First-principles data

| crystal | space group | case | method | remark | result |
|---|---|---|---|---|---|
| K2NiF4-type VSr2O4 | - | - | r²SCAN+U | - | mean phonon frequency (Sr) 142 cm-1; mean phonon frequency (V) 317 cm-1; mean phonon frequency (O) 379 cm-1 |
| Sr2ZrVO6 | P-1 | - | HSE | - | sizes of the largest moments within atomic spheres (V) 0.77 μB |
| Ru5WSc2B2 | No. 127 | - | r²SCAN | metallic, and in good metals electrons carry most of the heat | bulk over shear modulus 2.06; longitudinal sound speed 6.49 km/s; transverse sound speed 3.52 km/s; mean sound speed 3.93 km/s; Debye temperature 493 K; minimum lattice thermal conductivity 1.3 W/(m K) |
| MgK2H3F | No. 71 | -1% isotropic strain within the (001) plane | GGA-PBEsol | - | lowest optical phonon at the zone centre (negative if imaginary) 111.2 cm⁻¹; mean electronic relative permittivity 2.874; long-wavelength refractive index (mean over directions) 1.695 |
| AgSrTeF | No. 129 | (101) facet, outermost layer Te, subsurface AgF, from the bulk band edges | r²SCAN | - | surface ionization energy 5.18 eV |
| HfY2N3 | No. 71 | - | r²SCAN | - | calculated band gap 0.00 eV |
| GaAl4P5 | Imm2 | P on Al's site, site 4d at 0 0.4 0, in the growth that favours it most | r²SCAN with HSE06 band edges | - | formation energy with Fermi level in mid gap 1.47 eV |
| PtLa2Si3 | No. 5 | - | SCAN | - | density of states within about 0.4 eV of the Fermi level 0.451 states/eV per atom |
| amorphous Te-Sb-Se-Ge (18 at.% Sb, 17 at.% Se and 14 at.% Ge, balance Te) | - | - | r²SCAN with HSE06's shift | a learned potential made the glass; this method failed a lab check: Tauc gap, between like materials | calculated Tauc gap 0.785 eV |
| In2ZnPd3Zr3 | No. 38 | - | r²SCAN | - | interband ε2 (0.5 eV) 47; interband ε2 (0.75 eV) 36; interband ε2 (1 eV) 20; interband ε2 (1.25 eV) 25; interband ε2 (1.5 eV) 31; interband ε2 (2 eV) 26 |
| Ag9Mg2Sr | No. 166 | - | r²SCAN | - | mean Bader basin volume (Sr) 19.5 Å³; mean Bader basin volume (Mg) 9.3 Å³; mean Bader basin volume (Ag) 22.9 Å³ |
| TiCs2I5 | No. 107 | - | r²SCAN+U+rVV10 | - | energy above hull 61 meV/atom; density 4.11 g/cm³; formation energy with spin-orbit coupling -1.327 eV/atom |
| Ba2HfNbN4 | P4mm | - | r²SCAN | - | calculated band gap 0.00 eV |
| SnCuLiMgS4 | No. 82 | - | GGA-PBEsol | doubtful | mean electronic relative permittivity 6.624; long-wavelength refractive index (mean over directions) 2.574 |
| YAs3O9 | Cc | electrons | HSE06+SOC | - | Seebeck coefficient at 600 K (doping 1e+18 per cm³) -520 μV/K; Seebeck coefficient at 600 K (doping 1e+19 per cm³) -323 μV/K; Seebeck coefficient at 600 K (doping 1e+20 per cm³) -144 μV/K |
| Mo3W4Ta4 | No. 12 | (110) facet, 8.9-Å-thick slab | HISS | - | density of states within about 0.2 eV of the Fermi level 0.608 states/eV per atom |
| ZnSr2Ge2OS6 | No. 113 | electrons in the conduction band | HSE06+SOC | - | Seebeck coefficient at 300 K (doping 1e+18 per cm³) -335 μV/K; Seebeck coefficient at 300 K (doping 1e+19 per cm³) -154 μV/K; Seebeck coefficient at 300 K (doping 1e+20 per cm³) -62 μV/K |
| AuKRbAs | No. 11 | - | r²SCAN | doubtful | static permittivity 11.3 |
| Np2H2BrCl3 | No. 6 | - | r²SCAN+rVV10 | - | mean Bader basin volume (Np) 19.5 Å³; mean Bader basin volume (H) 7.1 Å³; mean Bader basin volume (Br) 33.4 Å³; mean Bader basin volume (Cl) 29.2 Å³ |
| BaMo2P4O14 | No. 15 | - | HSE | - | calculated band gap 3.88 eV |
| diantimony tritelluride (Sb2Te3) | - | sulfur substituting for tellurium (3-fold site) in a sheet, 1-in-36 replacement | EV93 | doubtful | ionization energy 4.65 eV |
| V2ZrCaO8 | No. 119 | chromium substituting for zirconium | r²SCAN with HSE06 band edges | - | transition level above valence band (-1/-2) 3.70 eV; transition level below conduction band (-1/-2) 0.28 eV |
| GeSi2As3 | No. 12 | p-type carriers | r²SCAN+SOC | The undoped crystal's own electrons and holes change the coefficient by 10 μV/K or more up to 10¹⁸ per cm³ at 900 K, and the second set's often at heavier doping and lower temperature too. Those values hang on the gap, and on giving electrons and holes the same relaxation time. r2SCAN usually makes a gap too narrow. HSE06 gives these bands a gap of 1.24 eV | Seebeck coefficient at 900 K (doping 1e+18 per cm³) 394 μV/K; Seebeck coefficient at 900 K (doping 1e+19 per cm³) 422 μV/K; Seebeck coefficient at 900 K (doping 1e+20 per cm³) 228 μV/K; Seebeck coefficient at 900 K (doping 1e+21 per cm³) 58 μV/K |
| PtZr2P | No. 11 | - | r²SCAN | - | electrons per atom (filled shells, Zr 4d) 3.0; band centre from the Fermi level (filled shells, Zr 4d) -2.49 eV; electrons per atom (filled shells, Pt 5d) 8.8; band centre from the Fermi level (filled shells, Pt 5d) -4.25 eV; electrons per atom (filled shells, P 3p) 3.8; band centre from the Fermi level (filled shells, P 3p) -4.24 eV |
| Zn4AgPd3 | No. 47 | - | r²SCAN | - | mean Bader basin volume (Pd) 17.1 Å³; mean Bader basin volume (Ag) 16.8 Å³; mean Bader basin volume (Zn) 11.6 Å³ |
| Rh4TiSr2As3 | No. 115 | - | r²SCAN | - | mean interband ε2 from 800 to 2500 nm 24 |
| C8H16Mn3N6O16 | No. 2 | (110) facet, outermost layer half a plane of H, subsurface half a plane of H and OH | r²SCAN+U+rVV10 | - | outer atoms move out from slab middle (H) -0.80 Å |
| Sc3Se4 | No. 12 | - | r²SCAN | - | shear modulus 41.8 GPa; Young's modulus 101 GPa; Poisson ratio 0.21; density 4.66 g/cm³; hydrostatic bulk modulus 57.9 GPa; universal anisotropy index 0.32 |
| Zr5BBi3 | No. 193 | - | r²SCAN | metallic, and in good metals electrons carry most of the heat | bulk over shear modulus 1.69; longitudinal sound speed 4.51 km/s; transverse sound speed 2.59 km/s; mean sound speed 2.88 km/s; Debye temperature 309 K; minimum lattice thermal conductivity 0.70 W/(m K) |
| Al4PAsSb2 | No. 121 | - | GGA-PBEsol | - | energy of formation -0.26 eV/atom |
| PdMo4Si5 | No. 123 | - | r²SCAN | - | density 7.524 g/cm³; mean distance to the nearest neighbour 2.602 Å; lattice constant a 3.089 Å; lattice constant c 14.59 Å; mean distance from the Mo site to its 8 nearest neighbours 2.608 Å |
| VHgTl2Cl6 | No. 87 | - | HSE | - | calculated least direct gap 1.90 eV; calculated band gap with spin-orbit coupling 1.82 eV |